Computed values

CoLa4LiO8 [#65] / r2SCAN+U / mean Bader basin volume V_Bader of Li: 2.6 Å3 / mean Bader basin volume V_Bader of La: 17.6 Å3 / mean Bader basin volume V_Bader of Co: 7.4 Å3 / mean Bader basin volume V_Bader of O: 12.7 Å3
ReLuRa2O6 [#225] / r2SCAN / mean Bader basin volume V_Bader of Ra: 24.4 Å3 / mean Bader basin volume V_Bader of Lu: 11.5 Å3 / mean Bader basin volume V_Bader of Re: 10.2 Å3 / mean Bader basin volume V_Bader of O: 12.9 Å3
HgFeBr4 [P-42c] / r2SCAN+U+rVV10 / mean Bader basin volume V_Bader of Hg: 26.0 Å3 / mean Bader basin volume V_Bader of Fe: 14.4 Å3 / mean Bader basin volume V_Bader of Br: 37.2 Å3
ScK2HBr6 [#2] / r2SCAN+rVV10 / mean Bader basin volume V_Bader of K: 22.2 Å3 / mean Bader basin volume V_Bader of Sc: 10.3 Å3 / mean Bader basin volume V_Bader of H: 3.5 Å3 / mean Bader basin volume V_Bader of Br: 39.7 Å3
Pt5Ta3 [#123] / r2SCAN / mean Bader basin volume V_Bader of Ta: 12.4 Å3 / mean Bader basin volume V_Bader of Pt: 18.8 Å3
SnTi4Hf [#191] / r2SCAN / mean Bader basin volume V_Bader of Hf: 20.2 Å3 / mean Bader basin volume V_Bader of Ti: 15.9 Å3 / mean Bader basin volume V_Bader of Sn: 27.9 Å3
Sr2InSn [P4/mmm] / r2SCAN / mean Bader basin volume V_Bader of Sr: 21.5 Å3 / mean Bader basin volume V_Bader of In: 42.8 Å3 / mean Bader basin volume V_Bader of Sn: 47.1 Å3
MnFeSe2 [P-4m2] / r2SCAN+rVV10 / mean Bader basin volume V_Bader of Mn: 13.0 Å3 / mean Bader basin volume V_Bader of Fe: 13.5 Å3 / mean Bader basin volume V_Bader of Se: 30.8 Å3
MoCr2YO6 [#146] / r2SCAN+U / mean Bader basin volume V_Bader of Y: 12.3 Å3 / mean Bader basin volume V_Bader of Cr: 7.8 Å3 / mean Bader basin volume V_Bader of Mo: 12.8 Å3 / mean Bader basin volume V_Bader of O: 11.9 Å3
In3Cu3Y2Gd [#38] / r2SCAN / mean Bader basin volume V_Bader of Gd: 18.8 Å3 / mean Bader basin volume V_Bader of Y: 16.5 Å3 / mean Bader basin volume V_Bader of Cu: 20.8 Å3 / mean Bader basin volume V_Bader of In: 25.1 Å3
V8Ga [I4/mmm] / r2SCAN / mean Bader basin volume V_Bader of V: 13.1 Å3 / mean Bader basin volume V_Bader of Ga: 17.5 Å3
Sn3CuY [#57] / r2SCAN / mean Bader basin volume V_Bader of Y: 16.6 Å3 / mean Bader basin volume V_Bader of Cu: 15.6 Å3 / mean Bader basin volume V_Bader of Sn: 27.9 Å3
W2GdFrO8 [#15] / r2SCAN+U / mean Bader basin volume V_Bader of Fr: 31.0 Å3 / mean Bader basin volume V_Bader of Gd: 14.7 Å3 / mean Bader basin volume V_Bader of W: 9.1 Å3 / mean Bader basin volume V_Bader of O: 13.3 Å3
Zn2Pt2Ba3As4 [#164] / r2SCAN+rVV10 / mean Bader basin volume V_Bader of Ba: 26.2 Å3 / mean Bader basin volume V_Bader of Pt: 26.7 Å3 / mean Bader basin volume V_Bader of Zn: 16.2 Å3 / mean Bader basin volume V_Bader of As: 27.2 Å3
Mg2HfNbN4 [P2/m] / r2SCAN / mean Bader basin volume V_Bader of Mg: 4.7 Å3 / mean Bader basin volume V_Bader of Hf: 10.2 Å3 / mean Bader basin volume V_Bader of Nb: 10.4 Å3 / mean Bader basin volume V_Bader of N: 14.1 Å3
UNiRuPt [Pmmm] / r2SCAN / mean Bader basin volume V_Bader of U: 16.7 Å3 / mean Bader basin volume V_Bader of Ni: 11.8 Å3 / mean Bader basin volume V_Bader of Ru: 15.4 Å3 / mean Bader basin volume V_Bader of Pt: 18.3 Å3